Calculated properties

r²SCAN gives the Co–Ni exchange defect in CoNi3Si8 (No. 221) (charge: 0) a close anti-site pair energy of 0.07 eV.